* Pb4Zn2S3Se3 (P3m1): r2SCAN formation energy from the elements -0.58 eV/atom
* bonattite (CuSO4·3H2O): HSE06 theoretical smallest direct gap 4.37 eV